Simulation summary

- Mg<sub>2</sub>PtSr [Cmcm]: r2SCAN conventional cell volume (16 atoms) 398.6 Å³
- scandium(III) oxide [R-3c]: PBE0 unit cell volume (hexagonal axes, 30 atoms) 348.9 Å³
- CdO<sub>2</sub>Zn [P3m1]: PET-OMAD-S (machine-learned potential) conventional cell volume 55.39 Å³, number of atoms in the cell 4
- KCuZn2S3 [P42/mmc]: r2SCAN unit-cell volume (Z = 2) 292.2 Å³
- CdHg<sub>3</sub>Te<sub>5</sub>Zn [R3m]: MACE-MPA-0+D3(BJ) (machine-learned potential) unit-cell volume (hexagonal axes) 1017 Å³, number of formula units Z 3
- V2PdN [R3m]: r2SCAN volume of the unit cell (hexagonal axes) 138.0 Å³, number of atoms in the cell 12
- O<sub>5</sub>SSi [I2<sub>1</sub>2<sub>1</sub>2<sub>1</sub>]: r2SCAN volume of the unit cell (Z = 4) 472.9 Å³
- BaInRh<sub>2</sub> [P6<sub>3</sub>/mmc]: PET-OMat-S (machine-learned potential) cell volume 214.3 Å³, number of atoms in the cell 8
- Ti<sub>8</sub>W [I4/mmm]: PET-OMAD-S (machine-learned potential) unit cell volume (Z = 2) 294.6 Å³
- N<sub>35</sub>Ti<sub>29</sub> [I4/m]: r2SCAN unit-cell volume (Z = 2) 1286 Å³
- AlCY [Cmcm]: rev-vdW-DF2 unit cell volume (12 atoms) 194.5 Å³, volume per atom 16.21 Å³
- Cu<sub>4</sub>SbSn<sub>3</sub> [P-6m2]: r²SCAN+rVV10 unit cell volume 148.1 Å³, number of formula units Z 1, volume per atom 18.51 Å³
- Ge3Si [P-6m2]: LDA unit-cell volume 169.4 Å³, number of atoms in the cell 8
- Mo<sub>6</sub>NbTa<sub>2</sub> [C2/m]: HSE12s cell volume 289.6 Å³, number of formula units Z 2
- MoTa<sub>2</sub>W [Fm-3m]: PBEsol unit cell volume 262.4 Å³, number of formula units Z 4
- Ba<sub>6</sub>Lu<sub>2</sub>O<sub>18</sub>W<sub>3</sub> [R-3m]: r2SCAN unit cell volume (hexagonal axes) 1268 Å³, number of formula units Z 3
- Al<sub>4</sub>Ga<sub>4</sub>NP<sub>7</sub> [Cm]: LDA conventional cell volume (Z = 2) 594.7 Å³, volume per atom 18.58 Å³
- AuNb [Cmme]: vdW-DF3-opt1 volume of the conventional unit cell (Z = 4) 138.9 Å³
- V3Rh5 [Amm2]: r2SCAN volume of the conventional unit cell (16 atoms) 215.6 Å³
- RbLaTiO4 [I4mm]: CHGNet 0.3.0 (machine-learned potential) unit cell volume (14 atoms) 240.2 Å³
- rutile-type silicon(IV) oxide: LDA cell volume 45.63 Å³, number of atoms in the cell 6, volume per atom 7.605 Å³
- Al<sub>3</sub>As<sub>2</sub>BN<sub>2</sub> [P3m1]: rMS-RPBEl volume of the unit cell 119.7 Å³, number of atoms in the cell 8, volume per atom 14.96 Å³
- Cd3MgZn2S4Se2 [P3m1]: PBEsol unit cell volume (12 atoms) 284.2 Å³
- Pb<sub>3</sub>S<sub>2</sub>Sn<sub>2</sub>Te<sub>3</sub> [R3m]: PBEsol unit cell volume (hexagonal axes) 876.3 Å³, number of formula units Z 3, volume per atom 29.21 Å³
- As<sub>2</sub>Li<sub>5</sub>NTi [P4/mmm]: PBEsol unit cell volume 120.5 Å³, number of atoms in the cell 9, volume per atom 13.39 Å³
- Cu<sub>4</sub>I<sub>4</sub>IrNiPt<sub>4</sub>Te<sub>11</sub> [C2/m]: r²SCAN+rVV10 conventional cell volume (100 atoms) 2625 Å³
- HgO<sub>8</sub>SiZn<sub>5</sub> [Immm]: PBEsol unit cell volume 323.9 Å³, number of formula units Z 2, volume per atom 10.80 Å³
- Bi<sub>2</sub>PbZn [I-42d]: HISS unit cell volume 566.9 Å³, number of atoms in the cell 16
- CaGa<sub>2</sub>H<sub>2</sub> [P-3m1]: r2SCAN volume of the unit cell 71.30 Å³, number of atoms in the cell 5
- CdCsNaS<sub>2</sub> [I-4m2]: PET-OMat-S (machine-learned potential) unit-cell volume 291.3 Å³, number of atoms in the cell 10
- HgPb<sub>2</sub>S<sub>2</sub>Se [P-3m1]: optB88-vdW unit cell volume 155.7 Å³, number of atoms in the cell 6
- HfTiGe2 [Pmn21]: PBEsol unit cell volume 135.3 Å³, number of formula units Z 2